First-principles data

[r2SCAN meta-GGA] orthorhombic Be2KPH2 (Cmcm, No. 63): average volume of potassium atoms by Bader partitioning = 21.9 Å³, average volume of beryllium atoms by Bader partitioning = 2.1 Å³, average volume of phosphorus atoms by Bader partitioning = 38.5 Å³, average volume of hydrogen atoms by Bader partitioning = 12.7 Å³
[r2SCAN meta-GGA] orthorhombic RhCoCa2N2 (Pmmm, No. 47): largest sphere-integrated spin magnetic moment = 1.53 Bohr magnetons
[r2SCAN meta-GGA] rhombohedral Cd3Cu2P10 (R3m, No. 160): shear modulus = 47 GPa, Young's modulus E = 115 GPa
[DFT-LDA] monoclinic MoTaC (C2/m, No. 12): theoretical E_gap = 0.00 eV
[r2SCAN+rVV10] WMoS4 (Amm2), neutral Mo vacancy, Mo-rich: formation energy of the unrelaxed defect = 7.39 eV, ΔM_tot = 0.0 Bohr magnetons
[PET-MAD-S 1.6 (machine-learned potential)] cubic ZnRa2SO6 (Fm-3m, No. 225): elastic stiffness coefficient c11 = 127.2 GPa, elastic stiffness coefficient c12 = 149.4 GPa, elastic stiffness coefficient c44 = 113.5 GPa
[r2SCAN+rVV10] BaCuSF (P4/nmm): net magnetic moment μ = 0.00 μB per atom
[r2SCAN meta-GGA] orthorhombic IrCa3N3 (Cmcm, No. 63): R at λ = 450 nm = 23 %, R at λ = 550 nm = 16 %, R at λ = 633 nm = 22 %, R at λ = 650 nm = 24 %
[r2SCAN meta-GGA] tetragonal Pt4Pd8La (I4/mmm, No. 139): V_zz(La) = 1.50 ×10²¹ V/m², η_Q(La) = 0.00, magnitude of C_Q(La) = 7.48 MHz, maximum lanthanum nuclear quadrupole resonance (NQR) frequency = 1.60 MHz
[r2SCAN meta-GGA] NaAsH2 (Cm): formation energy per atom = -0.19 eV/atom
[r2SCAN meta-GGA] Sr3Ir4Zn2 (C2/m): R at λ = 450 nm = 43 %, R at λ = 550 nm = 46 %, R at λ = 633 nm = 45 %, R at λ = 650 nm = 45 %
[r2SCAN+rVV10] triclinic C21H48N3NaZn (P1, No. 1): V_zz(Na) = -2.97 ×10²¹ V/m², η_Q(Na) = 0.34, magnitude of C_Q(Na) = 7.47 MHz, maximum sodium nuclear quadrupole resonance (NQR) frequency = 3.81 MHz, V_zz(Zn) = 25.3 ×10²¹ V/m², η_Q(Zn) = 0.37
[r2SCAN+rVV10] C8H20F6N4O6PRh2 (P-1): μ_0M = 0.026 T
[DD-RSH-CAM] cubic GeSi7 (P-43m, No. 215), Ga-for-Ge substitution (Ga_Ge): (0/-1) thermodynamic transition level above the valence band edge = 0.05 eV, (0/-1) thermodynamic transition level below the conduction band edge = 0.89 eV
[r2SCAN+SOC] tetragonal In2TiHf9 (P4/mmm, No. 123), neutral H in an interstitial position (H_i), 24-atom cell: density of states within about 0.4 eV of the Fermi energy = 0.945 states/eV per atom
[r2SCAN meta-GGA] CaTiPt2Zn (I-4m2): reflectance dip wavelength = 520 nm, reflectivity at the dip wavelength = 41 %